Task: estimate the r²SCAN result for triclinic Ga25Al12B36 (gallium aluminum boride) (space group P-1) (without spin polarization).
Answer: density 4.43 g/cm³, cohesive energy 4.56 eV/atom and states at Fermi level 0.184 per eV per atom

Q: What does r²SCAN give for Rh3PtGa (space group C2/c)?
A: The reflectance (450 nm) is 66 %, the reflectance (550 nm) is 71 %, the reflectance (633 nm) is 72 % and the reflectance (650 nm) is 72 %.

Task: estimate the AMSET without the carriers' screening of phonons (r2SCAN's bands fitted to HSE06's, with spin-orbit coupling) result for tetragonal BeZnSn2As4 (beryllium zinc tin arsenide) (space group I-4) (temperature: 300, bands: hse06, carriers: electrons, doping: 19).
Answer: mobility of electrons at 300 K by AMSET 2201 cm²/(V s), mobility of electrons at 300 K by AMSET along the second-best axis 2375 cm²/(V s), share of polar phonons in the pure crystal's scattering of electrons at 300 K 93 %, rate at which polar phonons scatter electrons in the pure crystal at 300 K 5.7 per ps, mobility with 10¹⁹ electrons per cm³ at 300 K by AMSET 536 cm²/(V s) and conductivity with 10¹⁹ electrons per cm³ at 300 K by AMSET 858 S/cm

Task: estimate the r2SCAN+D3(BJ)-ATM result for monoclinic Sc4SbTe4 (space group C2/m) (-3% axial strain in the [001] direction).
Answer: volume 27.1 Å³/atom

Task: estimate the r²SCAN result for HfNi2B2 (space group I4/mmm).
Answer: bulk modulus 254 GPa

Task: estimate the r2SCAN+rVV10 result for CaAl2Si2-type BaMg2As2 (space group P-3m1) (at 600 K).
Answer: median free path (heat carriers) 20 nm, median speed (heat carriers) 2.4 km/s and median lifetime (heat carriers) 7.4 ps

Q: What does r2SCAN+U give for orthorhombic CaMnSnO4 (calcium manganese tin oxide) (space group Pmc2_1)?
A: The shear modulus is 70 GPa and the Young's modulus is 181 GPa.

Q: What does r²SCAN give for monoclinic Ag2SrTeO6 (space group P2_1/c)?
A: The electron mass (at 12° from [10−1]) is 0.90 m_e, the electron mass (along b) is 3.9 m_e and the electron mass (at 24° from [101]) is 14 m_e.